Computed values

We ran DFT-r2SCAN on W₈Nb in I4/mmm and found that its resistivity × MFP, worst axis is 10.7 ×10⁻¹⁶ Ω m².
We ran DFT-r2SCAN on dizirconium carbide in P4₂/mnm and found that its resistivity × MFP, worst axis is 14.9 ×10⁻¹⁶ Ω m².
We ran DFT-r2SCAN on Ir₄RhW₅ in P4/mmm and found that its resistivity × MFP, worst axis is 12.8 ×10⁻¹⁶ Ω m².
When Sc₅As₃ in Pnma is calculated with DFT-r2SCAN, the resistivity × MFP, worst axis is 53.6 ×10⁻¹⁶ Ω m².
We ran DFT-r2SCAN on AlNi₃Si in C2/m and found that its resistivity × MFP, worst axis is 15.9 ×10⁻¹⁶ Ω m².
We ran DFT-r2SCAN on AgTi₂ in I4/mmm and found that its resistivity × MFP, worst axis is 17.9 ×10⁻¹⁶ Ω m².
When Ta6W5Ge in Immm is calculated with DFT-r2SCAN, the resistivity × MFP, worst axis is 16.2 ×10⁻¹⁶ Ω m².
We ran DFT-r2SCAN on CrEu₆Si₂S₁₄ in P3 and found that its resistivity × MFP, worst axis is 146 ×10⁻¹⁶ Ω m² and its current spin polarisation P is 100 %.